Simulation summary

beta-Ga by PET-OMat-S (machine-learned potential) (remark: doubtful: it relaxed to a cell whose proportions differ from the given one's by over 8%) => unit-cell volume (4 atoms) 77.03 Å³
Zr-Au-Cd compound Zr2Au4Cd3 (space group No. 12) by DFT (PBEsol) (remark: doubtful: it relaxed to a cell whose proportions differ from the given one's by over 8%) => unit-cell volume (Z = 2) 339.1 Å³, volume per atom 18.84 Å³
CdI2-type SiS2 by r²SCAN+rVV10 => unit-cell volume 54.75 Å³, number of atoms in the cell 3
Ta-Cu-Al compound TaCu3Al2 (space group No. 123) by revTPSS => unit-cell volume 79.75 Å³, number of formula units Z 1, volume per atom 13.29 Å³
titanium carbide (Ti6C) (space group No. 162) by HSE12s => unit-cell volume 109.0 Å³, number of atoms in the cell 7, volume per atom 15.58 Å³
YCo3 (space group Cmcm) by DFT (r2SCAN) => unit-cell volume (48 atoms) 705.1 Å³, volume per atom 14.69 Å³
tin germanide (SnGe) (space group No. 13) by PET-OMAD-S (machine-learned potential) => unit-cell volume 90.52 Å³, number of formula units Z 2, volume per atom 22.63 Å³
Ag4Sb4Se7S (space group No. 160) by DFT (PBEsol) => unit-cell volume (hexagonal axes, 48 atoms) 1079 Å³